Computed values

- a-(MgO)₀.₆₉₉(Al₂O₃)₀.₂₀₅(SiO₂)₀.₀₉₆: r2SCAN (remark: a learned potential made the glass) energy of formation -2.938 eV per atom